Crystal	Space group	Theory	Effective mass m_n* for electrons 10° away from the a axis [mₑ]	Electron effective mass at 10° from the normal to the ab plane [mₑ]	Effective mass of electrons along the crystallographic b axis [mₑ]
Sr₂Pt(OH)₈	P2₁/c	DFT (r2SCAN)	1.2	5.3	16